Formula & Space group & Case & Functional & Remark & Energy to exchange two nearby atoms [eV] \\
\hline
ScNi$_{2}$ & #227 & Ni_Sc–Sc_Ni double antisite, charge: 0 & r2SCAN & - & 2.02 \\
BaAg$_{2}$SnS$_{4}$ & #23 & Ag_Ba–Ba_Ag double antisite, charge: 0 & r2SCAN & ends as another defect, in which an exchanged atom lies far from the site that it was given & 1.19 \\